Computed values

compound; symmetry; system; method; calculated energy of the lowest unoccupied state relative to the highest occupied state [eV]
AsIn₆P₂Sb₃; Pm; Bi substituting for Sb (Bi_{Sb}) (site 3 of 3), sublattice concentration 1/6; mBJ; 0.173
Pb4S3Se; Pmmm; neutral Pb interstitial, 32-atom cell; r2SCAN+rVV10; 0.000